{"compound": "tetragonal Ag2BeS4Si", "space_group": "I-4, tetragonal", "method": "r²SCAN", "remark": "signs depend on the cell's orientation", "ionic contribution to the electro-optic coefficient r41 [pm/V]": -1.10, "ionic contribution to the electro-optic coefficient r63 [pm/V]": -0.98, "ionic contribution to the electro-optic coefficient r13 [pm/V]": -0.15, "ionic contribution to the electro-optic coefficient r51 [pm/V]": 0.12}
{"compound": "trigonal MnO6SeSr", "space_group": "P312, trigonal", "method": "r2SCAN+U", "rms thermal displacement of O atoms parallel to c at 298 K [angstrom]": 0.087, "rms displacement of O perpendicular to c at 298 K [angstrom]": 0.079}
{"compound": "orthorhombic O4PbU", "space_group": "Pbcm, orthorhombic", "system": "missing Pb atom", "method": "r2SCAN with HSE06 band edges", "remark": "further charges may be stable", "(2+/0) charge transition level below the CBM [eV]": 2.94, "(0/2−) charge transition level above the VBM [eV]": 0.41, "(0/2−) charge transition level below the CBM [eV]": 2.73}
{"compound": "monoclinic CrO2Si", "space_group": "P2/c, monoclinic", "method": "r2SCAN+U", "largest spin magnetic moment in an atom-centered sphere [μB]": 2.41}
{"compound": "monoclinic AgCaLaTe3", "space_group": "P21/m, monoclinic", "system": "Pm on the Ca site", "method": "r2SCAN+rVV10 with HSE06 band edges", "remark": "4f levels left out", "(+/0) charge transition level above the VBM [eV]": 1.23, "(+/0) charge transition level below the CBM [eV]": 0.02}
{"compound": "tetragonal PS4Y", "space_group": "I41/acd, tetragonal", "system": "temperature: 600 K", "method": "r²SCAN", "lattice thermal conductivity along the a axis within a single 100 nm grain [W/m·K]": 0.77, "b-axis κ_ph within one 100 nm crystallite [W/m·K]": 0.77, "κ_L along c in a single 100 nm grain [W/m·K]": 0.88}
{"compound": "rhombohedral BiNaS2 (10-14)", "space_group": "R-3m, rhombohedral", "method": "r2SCAN+rVV10", "valence band maximum below the vacuum level [eV]": 5.02}
{"compound": "Cu3As2", "space_group": "P-421m", "method": "r2SCAN+rVV10", "theoretical density [g/cc]": 6.90, "E_compound − E_competing phases [meV atom⁻¹]": 30, "cohesive energy E_c [eV atom⁻¹]": 3.67, "N(E_F) [per eV per atom]": 0.41}
{"compound": "rhombohedral Fe3In2S2", "space_group": "R-3m, rhombohedral", "method": "r²SCAN", "bare plasma frequency ω_pl [eV]": 3.54, "r.m.s. Fermi speed [×10⁵ m/s]": 3.95, "electrical resistivity times electron MFP [×10⁻¹⁶ Ω m²]": 17.8, "min. plasma freq. [eV]": 2.53, "maximum plasma frequency [eV]": 3.96, "resistivity × MFP along the best axis [×10⁻¹⁶ Ω m²]": 14.2}
{"compound": "Eu3Pd2", "space_group": "R-3", "method": "r²SCAN", "imaginary dielectric function ε_2 (interband only) at 3 eV": 8.3, "imaginary dielectric function ε_2 (interband only) at 5 eV": 4.6}
{"compound": "rhombohedral Cl6DyKNa2", "space_group": "R3, rhombohedral", "method": "r2SCAN+rVV10", "remark": "4f levels left out", "calculated bandgap energy [eV]": 6.04}
{"compound": "trigonal Co6NiTa2V2", "space_group": "P3m1, trigonal", "method": "r²SCAN", "volume [Å^3/atom]": 12.3}
{"compound": "antiperovskite AlCSc3", "space_group": "Pm-3m, cubic", "system": "valence-band holes", "method": "HSE06 with spin–orbit coupling", "Seebeck coefficient α for a doping density of 1e+18/cm³ at 300 K [μV K⁻¹]": -30, "Seebeck coefficient α for a doping density of 1e+19/cm³ at 300 K [μV K⁻¹]": -29, "Seebeck coefficient α for a doping density of 1e+20/cm³ at 300 K [μV K⁻¹]": -19, "Seebeck coefficient α for a doping density of 1e+21/cm³ at 300 K [μV K⁻¹]": 33}
{"compound": "trigonal Au2BiCa3", "space_group": "P-3m1, trigonal", "method": "r²SCAN", "formation energy per atom [eV atom⁻¹]": -0.88}
{"compound": "tetragonal Ca2Ga5Zn3", "space_group": "P-4m2, tetragonal", "method": "r²SCAN", "reflectivity (450 nm) [%]": 59, "reflectivity (550 nm) [%]": 60, "reflectivity (633 nm) [%]": 63, "reflectivity (650 nm) [%]": 62}
{"compound": "orthorhombic C5H4INO", "space_group": "Pna21, orthorhombic", "method": "r2SCAN+rVV10", "electron mass parallel to the b-axis [m_e]": 8.8, "effective electron mass in the c direction [m_e]": 13, "electron effective mass along the a axis [m_e]": 13}
{"compound": "sphalerite TeZn", "method": "GGA-PBEsol", "calculated bandgap energy [eV]": 1.26, "observed": "band gap 2.26 eV (298 K)"}
{"compound": "SrZnF4(112) [I41/a] grown on YOF(01-12) [R-3m]", "method": "r2SCAN+rVV10", "work of separation (WoS) [J m-2]": 1.50, "minimum atom–atom distance between film and substrate [angstrom]": 1.93, "dipole-induced potential shift at the interface [eV]": 0.421}
{"compound": "rhombohedral Al2Se6Zn3", "space_group": "R3, rhombohedral", "system": "temperature: 300 K", "method": "r²SCAN", "median heat-carrier MFP [nm]": 140, "median heat-carrier speed [km s⁻¹]": 2.2, "median phonon lifetime (heat-carrying modes) [ps]": 58}
{"compound": "rhombohedral ordered Sr0.5Ca0.5Au2Sn", "space_group": "R-3m, rhombohedral", "method": "r²SCAN", "Ca–Au nearest-neighbor distance [angstrom]": 2.90, "Au–Sn nearest-neighbor distance [angstrom]": 2.95, "Sr–Au nearest-neighbor distance [angstrom]": 3.22}
{"compound": "monoclinic SrCu(OH)4·H2O", "space_group": "P2/c, monoclinic", "method": "r²SCAN", "net magnetic moment μ [Bohr magnetons per atom]": 0.00}
{"compound": "YAgSeS", "space_group": "P3m1", "system": "-1% biaxial strain in the (0001) plane", "method": "HSE", "calculated minimum direct band gap [eV]": 2.674}
{"compound": "Bi2TeSeI2", "space_group": "Pm", "method": "r2SCAN+rVV10", "monolayer thickness excluding van der Waals radii [angstrom]": 3.95, "interlayer distance in the bulk crystal [angstrom]": 6.88, "shortest interatomic distance between layers [angstrom]": 3.95}
{"compound": "monoclinic Nb2PdS2Se4", "space_group": "C2/m, monoclinic", "system": "neutral O at an interstitial site, simulation box of 27 atoms", "method": "GGA-PBEsol", "density of states N(E) averaged over approximately E_F ± 0.4 eV [states/eV per atom]": 0.206}